Crystal & Symmetry & Theory & Result \\
\hline
ZrRhAlO$_{5}$ & Pc, monoclinic & r2SCAN & unit-cell volume 661.1 Å³; number of atoms in the cell 64 \\
ZrPt6Ag & P4/mmm & EAM (force field) & volume of the conventional unit cell (Z = 1) 129.0 Å³ \\